Compound  Symmetry  Method  Result
Y4AuS3  Cmmm  r²SCAN  total DOS at the Fermi energy calculated with SOC 0.54 per eV per atom
CsBa2Zn2F9  R3m  r²SCAN  shortest Zn–F bond length 1.96 Å; shortest Ba–F bond length 2.74 Å; shortest Cs–F bond length 2.93 Å
La2Fe2Co15  R-3m  r²SCAN  density ρ 8.37 g/cm3; formation energy ΔE_cp relative to the most competing phases 54 meV per atom; cohesive energy 4.65 eV atom⁻¹; DOS at the Fermi level 0.73 per eV per atom
CuGaRhS4  P4_122  r²SCAN  shortest Cu–S bond length 2.27 Å; shortest Rh–S bond length 2.35 Å; shortest Ga–S bond length 2.42 Å